First-principles data

According to HSE06, ZnO (Immm) has a unit cell volume of 444.5 Å³ and a number of formula units Z of 16.

At the LDA level, FeScTe$_{3}$ (Pm$\bar{3}$m, #221) (remark: doubtful) shows a cell volume V (Z = 1) of 121.5 Å³.

At the HSE06+D3 level, AlB2-type MnB2 (P6/mmm) shows a cell volume V (3 atoms) of 23.97 Å³.

At the r2SCAN+rVV10 level, YTeS (Immm, #71) shows a cell volume V of 313.0 Å³ and a number of formula units Z of 4.

At the r2SCANh level, Pt35SiS36 (Pmm2) shows a unit cell volume of 1336 Å³ and a number of formula units Z of 1.

According to LDA, TaY$_{3}$O$_{7}$ (C222$_{1}$, #20) has a cell volume of 561.6 Å³ and a number of formula units Z of 4.

At the PBEsol level, TiWO5 (Pm) (remark: doubtful: it relaxed to a cell whose proportions differ from the given one's by over 8%) shows a conventional cell volume of 90.57 Å³ and a number of formula units Z of 1.

At the r2SCAN+rVV10 level, Sn$_{6}$Ag$_{3}$Li$_{17}$ (P31m, #157) shows a unit cell volume of 469.8 Å³, a number of formula units Z of 1 and a volume per atom of 18.07 Å³.

At the rVV10 level, ZnSrAsI (R$\bar{3}$m, #166) shows a volume of the conventional unit cell (hexagonal axes, 24 atoms) of 731.6 Å³.

According to PBE, Zn$_{2}$IrSc (Fm$\bar{3}$m, #225) has a conventional cell volume (Z = 4) of 246.4 Å³ and a volume per atom of 15.40 Å³.

At the PBE level, Ti$_{2}$CGa MAX phase shows a volume of the unit cell of 110.5 Å³, a number of atoms in the cell of 8 and a volume per atom of 13.81 Å³.

At the r²SCAN level, In$_{6}$Mg$_{6}$Ba (Immm, #71) shows a unit-cell volume of 652.1 Å³ and a number of atoms in the cell of 26.

At the r²SCAN level, Al$_{2}$SnC (R$\bar{3}$m, #166) shows a unit cell volume (hexagonal axes) of 193.8 Å³ and a number of atoms in the cell of 12.

According to r2SCAN+rVV10, AuNi$_{3}$O (Pm$\bar{3}$m, #221) has a volume of the conventional unit cell (5 atoms) of 55.91 Å³.

At the HSE06 level, ZrHfY$_{2}$Sb$_{2}$ (Immm, #71) shows a volume of the conventional unit cell of 301.0 Å³ and a number of atoms in the cell of 12.

At the PBE level, Cd3Zn3As4 (P-42m) shows a conventional cell volume of 239.9 Å³ and a number of formula units Z of 1.

According to r2SCAN+U+rVV10, Ti$_{3}$La$_{2}$Tl$_{2}$O$_{10}$ (I4/mmm, #139) has a volume of the conventional unit cell of 463.4 Å³ and a number of atoms in the cell of 34.

According to rSCAN, Ta3N2 (R-3c) has a cell volume V (hexagonal axes, Z = 6) of 368.7 Å³ and a volume per atom of 12.29 Å³.

At the PBE+U level, Gd$_{2}$BaSe$_{4}$ (Pnma, #62) shows a volume of the unit cell (28 atoms) of 843.4 Å³.

At the PBEsol level, AlAu$_{2}$BC$_{2}$ (P$\bar{6}$m2, #187) shows a volume of the conventional unit cell (6 atoms) of 73.72 Å³ and a volume per atom of 12.29 Å³.

At the HSE06 level, PdNa$_{2}$Te$_{2}$ (Immm, #71) shows a cell volume of 274.9 Å³ and a number of formula units Z of 2.

According to PET-OMat-S (machine-learned potential), BiMnSbO$_{6}$ (P312, #149) has a unit cell volume (Z = 1) of 120.6 Å³.

At the r²SCAN level, ScAsS (Pnma) shows a unit-cell volume of 237.0 Å³ and a number of formula units Z of 4.

According to r2SCAN+rVV10, PaCu$_{2}$Rb$_{2}$Te$_{4}$ (C2/m, #12) has a cell volume V (18 atoms) of 566.5 Å³.

At the r²SCAN level, LaAg3In2 (Cmmm) shows a unit cell volume of 271.9 Å³ and a number of formula units Z of 2.

According to HSE06, rock-salt SnTe (Fm-3m) has a conventional cell volume of 261.2 Å³ and a number of atoms in the cell of 8.

At the r2SCAN+rVV10 level, AcSeS (P21/c) shows a volume of the conventional unit cell (Z = 4) of 318.4 Å³.

At the r2SCAN+D3(BJ) level, Zn$_{2}$SeCl$_{2}$ (C2/m, #12) shows a volume of the conventional unit cell (Z = 2) of 201.9 Å³ and a volume per atom of 20.19 Å³.

According to HSE06, Ag5Al3 (C2/m) has a conventional cell volume of 268.1 Å³ and a number of atoms in the cell of 16.

At the r2SCAN+rVV10 level, Ga$_{2}$InNa$_{3}$O$_{6}$ (C2/m, #12) shows a cell volume (Z = 2) of 259.7 Å³.

At the r²SCAN level, Cd$_{4}$Te$_{3}$Se (Pmn2$_{1}$, #31) shows a volume of the unit cell of 536.2 Å³ and a number of formula units Z of 2.

At the PET-MAD-S 1.6 (machine-learned potential) level, InLuF$_{4}$ (C2/c, #15) shows a cell volume V of 429.7 Å³ and a number of formula units Z of 4.